Simulation summary

Task: estimate the r2SCAN+rVV10 with independent particles and HSE06's gap, where absorption reaches 1 per μm result for ZnCs2Ge3Se8 (space group P2_12_12_1) (structure from r2SCAN with the rVV10 vdW correction).
Answer: theoretical opt. band gap 2.47 eV
As measured, ZnCs2Ge3Se8 (P212121) has a band gap of 2.31 eV (orthorhombic).

Task: estimate the G0W0 and the Bethe-Salpeter equation, for the lowest exciton, which may be dark or indirect result for Li2In2GeS6 (space group Cc) (on the r2SCAN structure).
Answer: theoretical opt. band gap 3.53 eV
As measured, it has a band gap of 3.45 eV.